With PBEsol, we obtain for PdPtZnTe₆ in P312 (in the PdPtNiTe₆ lattice) an average distance from each atom to its closest neighbor of 2.679 Å and a mean bond length between the Zn site and its 6 nearest neighbours of 2.725 Å.